Simulation summary

[r²SCAN] Y3VPd12 (P4/mmm): elastic shear modulus = 63.1 GPa, modulus of elasticity in tension = 165 GPa, Poisson's ratio = 0.31, theoretical density = 10 g cm⁻³, bulk modulus = 145 GPa, A^U = 0.30